V5Ni [C2/m], Cr substituting for V (site 1 of 3), 1 in 20; GGA-PBEsol; substitution energy 0.3 eV
Hf5TiN6 [R32, #155], sodium on the hafnium site (site 1 of 2), 1 in 20; HSE06 hybrid DFT; substitution energy 2.9 eV
Ba3SiO5 [I4/mcm], Na substituting for Si, 1 in 4; MACE-MPA-0 (machine-learned potential); substitution energy 10.4 eV
W2Rh9Ga [P4/mmm, #123], silicon on the gallium site, 1 in 4; r2SCAN meta-GGA; substitution energy -0.1 eV
Sr3ZnPtO6 [R-3c], Mg substituting for Zn, 1 in 4; GGA-PBEsol; substitution energy -2.7 eV
Ca2VIr3 [P63/mmc, #194], molybdenum on the vanadium site, 1 in 6; r2SCAN+SOC; substitution energy 0.5 eV
D022 TaPd3 [I4/mmm, #139], aluminum on the tantalum site, 1 in 9; MACE-MPA-0 (machine-learned potential); substitution energy -0.6 eV
SrZn2Al6 [P4/mmm, #123], europium on the strontium site, 1 in 4; r2SCAN meta-GGA (remark: doubtful: it includes the strain energy of another functional's geometry); substitution energy -0.4 eV
La3Ru [Pnma, #62], iron on the ruthenium site, 1 in 8; r2SCAN+rVV10; substitution energy 1.6 eV
beta-hafnium molybdate, bismuth on the hafnium site, 1 in 4; r2SCAN meta-GGA (remark: doubtful); substitution energy 8.9 eV
HfCrRuAl [F-43m, #216], titanium on the chromium site, 1 in 8; r2SCAN+rVV10; substitution energy 0.6 eV
Cd3Se2Te [Imm2, #44], bismuth on the selenium site, 1 in 10; GGA-PBEsol; substitution energy 2.4 eV
Sc2Pd3Al [P-3m1, #164], indium on the aluminum site, 1 in 8; GAM (remark: doubtful: it includes the strain energy of another functional's geometry); substitution energy 0.2 eV
PdCu5Zn6 [C2/m, #12], gold on the zinc site (next to 6 Cu, 2 Pd and 4 Zn), 1 in 18; DFT-LDA (remark: doubtful: it includes the strain energy of another functional's geometry); substitution energy 0.2 eV
CdZn2Te3 [Cc, #9], mercury on the cadmium site, 1 in 6; PET-OMat-S+D3(BJ) (machine-learned potential); substitution energy 0.5 eV
TiTaSi [P31m, #157], antimony on the silicon site (6-fold site), 1 in 9; PET-OMat-S (machine-learned potential); substitution energy 2.0 eV
TiMoC2 [R-3m], Pb substituting for Mo, 1 in 7; GGA-PBEsol; substitution energy 7.1 eV
Ta3Cu [Pm-3n], Nb substituting for Ta, 1 in 24; r2SCAN meta-GGA; substitution energy -0.1 eV
rhombohedral lanthanum gallate, mercury on the gallium site, 1 in 6; GGA-PBEsol; substitution energy 6.5 eV
Pd3In7 [Im-3m, #229], antimony on the palladium site, 1 in 12; vdW-DF2 (remark: doubtful); substitution energy 1.7 eV
arsenopyrite-type iridium pernitride, platinum on the iridium site, 1 in 12; r2SCAN+rVV10 (remark: doubtful: it includes the strain energy of another functional's geometry); substitution energy 1.0 eV
beta-tellurium monoiodide, antimony on the tellurium site (5-fold site), 1 in 12; HSE06+D3(BJ) (remark: doubtful: it includes the strain energy of another functional's geometry); substitution energy 0.3 eV
Ge7S3Se2Te2 [P1, #1], arsenic on the tellurium site (site 2 of 2), 1 in 4; HSE06 hybrid DFT (remark: doubtful: it relaxed to a cell whose proportions differ from the given one's by over 8%); substitution energy 0.5 eV
Cu2ZnSiSSe3 [Cm, #8], indium on the zinc site, 1 in 4; HSE06 hybrid DFT (remark: doubtful: it includes the strain energy of another functional's geometry); substitution energy 1.6 eV